DFT results

BaZnIn in C2/m | r2SCAN | unit cell volume (Z = 4) 352.1 Å³
V₅RhGa₂ in No. 115 | MACE-MPA-0 (machine-learned potential) | unit cell volume 108.6 Å³ | number of formula units Z 1
BaPdS3 in P63/mmc | optB86b-vdW | unit cell volume (10 atoms) 225.9 Å³
TiSe (titanium(II) selenide) in No. 187 | BEEF-vdW | unit cell volume 34.76 Å³ | number of atoms in the cell 2
RbSb in No. 19 | PBE | unit cell volume (16 atoms) 718.9 Å³ | volume per atom 44.93 Å³
C12H22Co5O14 in P-1 | r2SCAN+rVV10 | unit cell volume (Z = 1) 466.9 Å³
Ge₅Si in No. 156 | PBE | unit cell volume 140.1 Å³ | number of formula units Z 1 | volume per atom 23.35 Å³
Y₂FeAl₂Ga₄ in No. 139 | r2SCAN | unit cell volume (Z = 2) 326.6 Å³
enargite-type copper(I) tetrathiophosphate | optB88-vdW | unit cell volume (16 atoms) 282.9 Å³
Ti₂CoNiSi₂ in No. 11 | r2SCAN | unit cell volume 154.5 Å³ | number of formula units Z 2 | volume per atom 12.88 Å³
GaSi₅ in No. 164 | r2SCAN | unit cell volume 1446 Å³ | number of formula units Z 12
Ga₅InN₆ in No. 156 | r2SCAN | unit cell volume 145.3 Å³ | number of atoms in the cell 12
Fe2Rh8Zn2SnPb3 in I4/mmm | r2SCAN | unit cell volume (Z = 2) 497.2 Å³
HfZrI2Br2Cl2 in C2 | r2SCAN+D3(BJ) | unit cell volume 520.2 Å³ | number of formula units Z 2
Pb₃MgNb₂O₉ (PMN) in No. 164 | r2SCAN | unit cell volume (Z = 1) 196.6 Å³
ZrIrZnIn in No. 216 | TM | unit cell volume 273.3 Å³ | number of formula units Z 4 | volume per atom 17.08 Å³
WV₂S₄Se₂ in No. 187 | r2SCAN+D3(BJ) | unit cell volume 170.9 Å³ | number of formula units Z 1 | volume per atom 18.99 Å³
Ti8Ru5Ir in P1 | PBEsol | unit cell volume (14 atoms) 201.3 Å³
Na₃VO₃S in No. 161 | r2SCAN | unit cell volume (hexagonal axes) 763.2 Å³ | number of atoms in the cell 48 | volume per atom 15.90 Å³
LiNiBO₃ (lithium nickel borate) in No. 174 | r2SCAN+U | unit cell volume (18 atoms) 167.2 Å³
Ba₂As in No. 139 | r2SCAN | unit cell volume 456.5 Å³ | number of atoms in the cell 12
TaVO₅ in No. 10 | MACE-MPA-0 (machine-learned potential) | unit cell volume (Z = 2) 167.4 Å³
Si2Bi3PO14 in P1 | MACE-MPA-0 (machine-learned potential) | unit cell volume (Z = 1) 274.0 Å³
In3GaAl4N6P2 in Cm | PBEsol | unit cell volume 461.3 Å³ | number of formula units Z 2